DFT results

DFT-PBE predicts that Heusler Ni$_2$MnIn has a magnetic moment per formula unit of 4.11 μB.

r2SCAN+U+rVV10 gives RbKCuCl$_4$ (space group P2$_1$/m, No. 11) a magnetic moment per formula unit of 0.00 μB.